First-principles data

crystal & space group & system & functional & HSE06+SOC band gap of the bands used [eV] \\
\hline
Nb$_2$Au$_3$Cu$_3$Se$_8$ & R3m, #160 & temperature: 600, bands: hse06, carriers: holes, doping: 19 & r²SCAN's bands fitted to HSE06's (with spin-orbit coupling) & 1.81 \\
Sn$_3$Te$_2$Se & Pnma, #62 & - & r²SCAN's bands fitted to HSE06's (with spin-orbit coupling) & 0.62 \\
Sc$_2$SeS$_2$ & Immm, #71 & - & r²SCAN's bands fitted to HSE06's (with spin-orbit coupling) & 2.08 \\
PdNa$_2$O$_2$ & Immm, #71 & - & r²SCAN's bands fitted to HSE06's (with spin-orbit coupling) & 3.24 \\
Al$_3$GaSb$_4$ & P-43m, #215 & - & r²SCAN's bands fitted to HSE06's (with spin-orbit coupling) & 0.90 \\
gamma-Ca$_2$SiO$_4$ & - & - & r²SCAN's bands fitted to HSE06's (with spin-orbit coupling) & 5.93 \\